Task: estimate the DFT-r2SCAN result for rhombohedral La3Ni8Al (R3m).
Answer: ε_2^inter(3 eV) 18 and ε_2^inter(5 eV) 10